Computed values

Task: estimate the RPBE result for the (010) Pd4Se surface (space group Cmcm).
Answer: adsorption energy of O by RPBE 2.25 eV, adsorption energy of OOH by RPBE 4.68 eV and adsorption energy of O less that of OOH by RPBE -2.43 eV

Task: estimate the RPBE result for the (110) surface of RhSn2 (space group I4/mcm).
Answer: adsorption energy of O by RPBE 0.90 eV, adsorption energy of CO by RPBE -0.72 eV and adsorption energy of O less that of CO by RPBE 1.61 eV

Task: estimate the RPBE result for the (001) surface of PdPtSi (space group C2/m).
Answer: adsorption energy of O by RPBE 0.89 eV, adsorption energy of CO by RPBE -0.61 eV and adsorption energy of O less that of CO by RPBE 1.50 eV

Q: What does RPBE give for the (010) RhSn4 surface (space group Ccce)?
A: The adsorption energy of O by RPBE is 0.91 eV, the adsorption energy of CO by RPBE is -0.01 eV and the adsorption energy of O less that of CO by RPBE is 0.92 eV.